Simulation summary

Task: estimate the HSE06 hybrid DFT result for SrAgCrSe3 (P21/m, no. 11).
Answer: computed band gap Eg 0.89 eV

Q: What does r2SCAN meta-GGA give for berthierite (FeSb2S4) (at 300 K)?
A: The median speed of heat-carrying phonons along the lowest-κ direction is 1.4 km/s and the median relaxation time of heat-carrying phonons along the lowest-κ direction is 28 ps.

Q: What does r²SCAN+rVV10 give for La4N2Te3 (C2/m, no. 12) (at 300 K)?
A: The median speed of heat-carrying phonons along the lowest-κ direction is 1.2 km/s and the median relaxation time of heat-carrying phonons along the lowest-κ direction is 11 ps.

Q: What does HSE06 hybrid DFT give for CuCoRhF6 (Pc, no. 7)?
A: The computed band gap Eg is 0.12 eV.

Task: estimate the r²SCAN+rVV10 result for Sr4BiTe3 (Pm-3m, no. 221).
Answer: reflectance (λ = 450 nm) 22 %, reflectance (λ = 550 nm) 16 %, reflectance (λ = 633 nm) 12 % and reflectance (λ = 650 nm) 12 %

Task: estimate the HSE06 with spin–orbit coupling result for electrons as charge carriers in Ba2Nb2O7 (Cmc21, no. 36).
Answer: maximum S²σ/τ at 300 K 5.4 ×10¹⁰ W/(m K² s), maximum S²σ/τ at 600 K 15 ×10¹⁰ W/(m K² s) and maximum S²σ/τ at 900 K 23 ×10¹⁰ W/(m K² s)

Task: estimate the r2SCAN meta-GGA result for Sc2CoGe3 (Cm, no. 8).
Answer: real part ε1 of the complex permittivity for 633 nm light 0.39 and imaginary relative permittivity (2nk) at 633 nm 24

Task: estimate the r2SCAN meta-GGA result for SrPtGe (I41md, no. 109).
Answer: partial DOS of Sr 4d states at EF per eV and Sr atom 0.26, partial DOS of Pt 5d states at EF per eV and Pt atom 0.28, partial DOS of Ge 4s states at EF per eV and Ge atom 0.023 and partial DOS of Ge 4p states at EF per eV and Ge atom 0.48

Q: What does r²SCAN+rVV10 with HSE06 band edges give for GaSe on GaS (remark: this method failed a lab check: barrier for holes)?
A: The barrier height for holes going from GaS to GaSe is -0.497 eV.

Q: What does r2SCAN meta-GGA give for SrNiCu2 (R-3m, no. 166)?
A: The nickel 3d occupation number per atom is 9.0, the mean energy of the filled nickel 3d states measured from the Fermi level is -1.37 eV, the copper 3d occupation number per atom is 9.8 and the mean energy of the filled copper 3d states measured from the Fermi level is -3.13 eV.

Task: estimate the r2SCAN meta-GGA result for Y3CoAl3Si2 (P-62m).
Answer: reflectance (λ = 450 nm) 51 %, reflectance (λ = 550 nm) 51 %, reflectance (λ = 633 nm) 50 % and reflectance (λ = 650 nm) 51 %

Task: estimate the MACE-MPA-0 (machine-learned potential) result for TaIrRuAl (R3m, no. 160).
Answer: average volume per atom 14.8 Å³/atom

Task: estimate the Boltzmann equation in r²SCAN+U result for Cr5(PO4)4 (P-1, no. 2).
Answer: off-diagonal share of the phonon thermal conductivity at 300 K in an r2SCAN+U BTE calculation 12.42 % and average frequency-normalised phonon broadening at 300 K at the r2SCAN+U level 2.0 %

Q: What does GGA-PBEsol give for CdZn3Pb2O8 (R-3m)?
A: The formation energy is -1.10 eV atom⁻¹.

Q: What does r2SCAN meta-GGA give for LiCu(SO4)F (C2/c, no. 15)?
A: The bulk elastic modulus is 62 GPa.

Q: What does r²SCAN+rVV10 shifted to the HSE06 gap give for CaLaAsSe (R3m, no. 160)?
A: The computed absorption onset relative to the band gap is 0.49 eV, the absorption threshold for vertical transitions at α = 10 μm⁻¹ is 2.03 eV, the direct absorption coefficient at 589 nm is 13 per μm and the ideal PCE at 0.5 μm absorber thickness (direct transitions only) is 17.9 %.